Simulation summary

formula & space group & system & theory & remark & result \\
\hline
SrBiO$_{5}$N & Cm, monoclinic & - & r2SCAN & - & energy above the convex hull 0.0 meV atom⁻¹; E$_{coh}$ per atom 4.38 eV/atom; ρ 5.41 g/cm3; DFT+SOC formation energy -1.449 eV/atom \\
B31 nickel monosilicide & - & dilute Sn impurity & r2SCAN & it replaces Si & ΔH$_{sol}$ at saturation 1.08 eV; misfit volume ΔV 9.1 Å³ per solute atom \\